Crystal, Symmetry, Theory, Remark, Result
zinc-blende GaSb, F-43m, SevenNet-l3i5 (machine-learned potential), -, conventional cell volume (8 atoms) 234.5 Å³
ZrTa2O7, C2/c, r2SCAN meta-GGA, -, unit cell volume (40 atoms) 491.6 Å³
SnGe3S2Se2, R3m, DFT-LDA, -, volume of the conventional unit cell (hexagonal axes) 509.5 Å³; number of atoms in the cell 24
SrZrPt2, "P4/mmm, #123", r2SCAN meta-GGA, -, unit-cell volume (4 atoms) 87.12 Å³
NbVC, P3m1, DFT (PBEsol), -, cell volume V 36.74 Å³; number of formula units Z 1; volume per atom 12.25 Å³
Ba2MnVSb4, I-4m2, DFT (PBEsol), not the ground state, unit cell volume (Z = 2) 456.2 Å³
RbNaO6, C2/m, DFT (PBEsol), -, cell volume V 240.9 Å³; number of formula units Z 2
zincblende TaN, -, optB86b-vdW, -, cell volume V (Z = 4) 106.7 Å³; volume per atom 13.34 Å³
LaYP2, "P4/mmm, #123", DFT (PBEsol), -, unit-cell volume (Z = 1) 97.68 Å³; volume per atom 24.42 Å³
NiCu2, P-3m1, DFT (PBEsol), -, volume of the unit cell 32.76 Å³; number of atoms in the cell 3; volume per atom 10.92 Å³
Cd2Mg3S2Te3, "R3m, #160", AM05, -, volume of the unit cell (hexagonal axes) 894.3 Å³; number of formula units Z 3
MgSc2C, "R-3m, #166", MACE-MPA-0 (machine-learned potential), -, "conventional cell volume (hexagonal axes, Z = 3) 226.8 Å³; volume per atom 18.90 Å³"
CuAu-ordered Ga0.5In0.5Sb, -, DFT (PBEsol), -, cell volume V (4 atoms) 126.2 Å³
CmPoBr, "P4/nmm, #129", r2SCAN+rVV10, -, unit-cell volume 178.3 Å³; number of atoms in the cell 6
CsBaCuBr4, P21/m, r2SCAN+rVV10, -, unit cell volume 461.6 Å³; number of formula units Z 2
alpha-Ta2C, -, PW91, -, cell volume V (3 atoms) 41.88 Å³